DFT results

Crystal & Space group & Functional & Result \\
\hline
RhCu$_{2}$ & I4/mmm & LDA & unit cell volume 71.12 Å³; number of formula units Z 2; volume per atom 11.85 Å³ \\
GaAlNP & Pmc2$_{1}$ & MS0 & unit cell volume 121.3 Å³; number of atoms in the cell 8 \\
Hf3Zr3Si2O16 & F222 & r2SCAN & unit cell volume 1003 Å³; number of formula units Z 4 \\
ordered Hf$_{0.25}$Zr$_{0.75}$O$_{2}$ & P1 & PBEsol & unit cell volume 138.6 Å³; number of atoms in the cell 12 \\
potassium tetrafluoroaurate & Pm$\bar{3}$m & r2SCAN & unit cell volume (18 atoms) 422.1 Å³; volume per atom 23.45 Å³ \\
Ca$_{2}$RhZn$_{3}$ & R$\bar{3}$m & r2SCAN & unit cell volume (hexagonal axes) 334.2 Å³; number of formula units Z 3 \\
Li$_{2}$AuAgCd$_{4}$ & R3m & PBE & unit cell volume (hexagonal axes) 450.7 Å³; number of formula units Z 3; volume per atom 18.78 Å³ \\
CuAlSnSe$_{4}$ & I$\bar{4}$ & LDA & unit cell volume 329.4 Å³; number of formula units Z 2 \\